Zr2FeNiSb2 (I-42d, No. 122), temperature: 300 K
functional: r²SCAN
lattice thermal conductivity: 17 W/(m K)
isotopically pure lattice thermal conductivity: 18 W/(m K)
lattice thermal conductivity in 100 nm grains: 11 W/(m K)
lattice thermal diffusivity: 8.2 mm²/s
isochoric heat capacity: 2.05 MJ/(m³ K)
heat capacity weighted anharmonic linewidth percent of frequency: 0.52

ZrAs2O7 (C2/c, No. 15), temperature: 300 K
functional: r²SCAN
lattice thermal conductivity: 4.8 W/(m K)
isotopically pure lattice thermal conductivity: 4.8 W/(m K)
lattice thermal conductivity in 100 nm grains: 3.4 W/(m K)
lattice thermal diffusivity: 2.3 mm²/s
isochoric heat capacity: 2.08 MJ/(m³ K)
heat capacity weighted anharmonic linewidth percent of frequency: 1.8

SrNi2O4 (P2_1/m, No. 11), temperature: 300 K
functional: r2SCAN+U
lattice thermal conductivity (a): 7.3 W/(m K)
lattice thermal conductivity (b): 3.4 W/(m K)
lattice thermal conductivity (c): 5.0 W/(m K)

Rb2Si2S5 (C2/c, No. 15), temperature: 300 K
functional: r2SCAN+rVV10
lattice thermal conductivity (a): 0.54 W/(m K)
lattice thermal conductivity (b): 0.44 W/(m K)
lattice thermal conductivity (c): 0.45 W/(m K)

TaVO5 (P4/n, No. 85), temperature: 300 K
functional: r²SCAN
lattice thermal conductivity: 5.7 W/(m K)
isotopically pure lattice thermal conductivity: 5.7 W/(m K)
lattice thermal conductivity in 100 nm grains: 4.1 W/(m K)
lattice thermal diffusivity: 2.4 mm²/s
isochoric heat capacity: 2.34 MJ/(m³ K)
heat capacity weighted anharmonic linewidth percent of frequency: 2.5

AuRhS2 (R-3m, No. 166), temperature: 300 K
functional: r²SCAN
lattice thermal conductivity: 28 W/(m K)
isotopically pure lattice thermal conductivity: 29 W/(m K)
lattice thermal conductivity in 100 nm grains: 13 W/(m K)
lattice thermal diffusivity: 15 mm²/s
isochoric heat capacity: 1.91 MJ/(m³ K)
heat capacity weighted anharmonic linewidth percent of frequency: 0.61

Y2CuZnAs2O2 (P-4m2, No. 115), temperature: 300 K
functional: r²SCAN
remark: metallic, and in good metals electrons carry most of the heat; the lattice part leaves out scattering by electrons, so may be too high
lattice thermal conductivity: 4.2 W/(m K)
isotopically pure lattice thermal conductivity: 4.2 W/(m K)
lattice thermal conductivity in 100 nm grains: 3.3 W/(m K)
lattice thermal diffusivity: 1.9 mm²/s
isochoric heat capacity: 2.19 MJ/(m³ K)
heat capacity weighted anharmonic linewidth percent of frequency: 3.3

Ba3InCl3F6 (P6_3/m, No. 176), temperature: 300 K
functional: r²SCAN
lattice thermal conductivity (a): 0.96 W/(m K)
lattice thermal conductivity (b): 0.96 W/(m K)
lattice thermal conductivity (c): 1.9 W/(m K)

In2S3 (R-3, No. 148), temperature: 300 K
functional: r²SCAN
lattice thermal conductivity: 2.1 W/(m K)
isotopically pure lattice thermal conductivity: 2.1 W/(m K)
lattice thermal conductivity in 100 nm grains: 1.4 W/(m K)
lattice thermal diffusivity: 1.3 mm²/s
isochoric heat capacity: 1.66 MJ/(m³ K)
heat capacity weighted anharmonic linewidth percent of frequency: 4.5

Tb3Si2S8I (C2/c, No. 15), temperature: 600 K
functional: r²SCAN
lattice thermal conductivity: 0.52 W/(m K)
isotopically pure lattice thermal conductivity: 0.53 W/(m K)
lattice thermal conductivity in 100 nm grains: 0.50 W/(m K)
lattice thermal diffusivity: 0.30 mm²/s
isochoric heat capacity: 1.77 MJ/(m³ K)
heat capacity weighted anharmonic linewidth percent of frequency: 7.4

MgZnF4 (Pnc2), at 300 K
functional: r²SCAN
lattice thermal conductivity: 6.4 W/(m K)
isotopically pure lattice thermal conductivity: 6.4 W/(m K)
lattice thermal conductivity in 100 nm grains: 4.8 W/(m K)
lattice thermal diffusivity: 2.0 mm²/s
isochoric heat capacity: 3.14 MJ/(m³ K)
heat capacity weighted anharmonic linewidth percent of frequency: 2.1

NbOI3 (C2, No. 5), temperature: 300 K
functional: r2SCAN+rVV10
lattice thermal conductivity (a): 0.44 W/(m K)
lattice thermal conductivity (b): 7.5 W/(m K)
lattice thermal conductivity (c): 0.46 W/(m K)